Calculated properties

Compound	Symmetry	Case	Theory	Remark	Result
CeSnO4	P4/mmm	-	rev-vdW-DF2	-	lowest optical phonon at the zone centre (negative if imaginary) -214.4 cm⁻¹
Hg3MoN4	Pmn21	-	DFT (PBEsol)	-	lowest optical phonon at the zone centre (negative if imaginary) 15.24 cm⁻¹
Ga2CS	I-42d	on the lattice of Al2CS	DFT (PBEsol)	-	lowest optical phonon at the zone centre (negative if imaginary) 111.7 cm⁻¹; mean electronic relative permittivity 7.879; long-wavelength refractive index (mean over directions) 2.807
Au3SbSeTe3	R3m	-	optB88-vdW	-	lowest optical phonon at the zone centre (negative if imaginary) 26.84 cm⁻¹
Ba3SrNb2O9	P-3m1	+3% uniaxial strain along [11-20]	DFT (PBEsol)	-	lowest optical phonon at the zone centre (negative if imaginary) -117.2 cm⁻¹; mean electronic relative permittivity 4.604; long-wavelength refractive index (mean over directions) 2.146
Gd4PdO7	C2/m	-	SevenNet-0 (machine-learned potential)	-	lowest optical phonon at the zone centre (negative if imaginary) 41.03 cm⁻¹
Ba3S2Te	P-3m1	on the lattice of Pb3S2Te	DFT (r2SCAN)	-	lowest optical phonon at the zone centre (negative if imaginary) 88.67 cm⁻¹
Cs2MoOF5	I4mm	-3.6% biaxial strain in the (001) plane, other dimensions held	DFT (PBEsol)	-	lowest optical phonon at the zone centre (negative if imaginary) 62.39 cm⁻¹
LaSc2Ga3	P4/mmm	-	DFT (PBEsol)	-	lowest optical phonon at the zone centre (negative if imaginary) 79.01 cm⁻¹
Sn3S4Se2	C2/m	-4.5% uniaxial strain along [010], other dimensions held	HSE06+D3(BJ)	-	lowest optical phonon at the zone centre (negative if imaginary) 49.91 cm⁻¹
TiSe2Br2	C2/m	on the lattice of ZrSe2Br2	r2SCAN+D3(BJ)	-	lowest optical phonon at the zone centre (negative if imaginary) 52.25 cm⁻¹
Fe3Pt2Ni5	P4/mmm	-	SevenNet-l3i5 (machine-learned potential)	-	lowest optical phonon at the zone centre (negative if imaginary) 47.44 cm⁻¹
BiSbOS2	P4/nmm	-	SevenNet-l3i5+D3(BJ) (machine-learned potential)	-	lowest optical phonon at the zone centre (negative if imaginary) -51.86 cm⁻¹
Co2AlGe2	P-3m1	+2% biaxial strain in the (0001) plane, other dimensions held	DFT (PBEsol)	-	lowest optical phonon at the zone centre (negative if imaginary) 133.9 cm⁻¹
SrCuPdGa2	I-4m2	-	DFT (PBEsol)	-	lowest optical phonon at the zone centre (negative if imaginary) 39.36 cm⁻¹
ordered GeS0.5Se0.25Te0.25	Cm	at 1 GPa	DFT (PBEsol)	-	lowest optical phonon at the zone centre (negative if imaginary) 58.39 cm⁻¹
Mn2AlSi	P4/mmm	-	DFT (PBEsol)	-	lowest optical phonon at the zone centre (negative if imaginary) 215.7 cm⁻¹
GaB2P3	P3m1	-	DFT (PBEsol)	-	lowest optical phonon at the zone centre (negative if imaginary) 103.8 cm⁻¹
nickel tungstate	P2/c	-1.5% biaxial strain in the (100) plane	hybrid DFT (HSE06)	not the ground state	lowest optical phonon at the zone centre (negative if imaginary) 100.3 cm⁻¹
Sc2AlN3	C2/m	-	PET-OMAD-S (machine-learned potential)	-	lowest optical phonon at the zone centre (negative if imaginary) 162.8 cm⁻¹; mean lattice thermal conductivity at 300 K 9.822 W/(m K); mean lattice thermal conductivity at 300 K with a single isotope of each element 9.823 W/(m K)
CaCdC4N4S4	C2	-	hybrid DFT (HSE06)	-	lowest optical phonon at the zone centre (negative if imaginary) 42.34 cm⁻¹
Ga4Al2NSb5	P3m1	-	SevenNet-0 (machine-learned potential)	-	lowest optical phonon at the zone centre (negative if imaginary) -188.1 cm⁻¹
Rb6Te2SeS	P3	-	DFT (PBEsol)	-	lowest optical phonon at the zone centre (negative if imaginary) 49.75 cm⁻¹; mean electronic relative permittivity 3.971; long-wavelength refractive index (mean over directions) 1.993
Kr	P63/mmc	+2% uniaxial strain along [1-100], other dimensions held	rVV10	-	lowest optical phonon at the zone centre (negative if imaginary) 29.86 cm⁻¹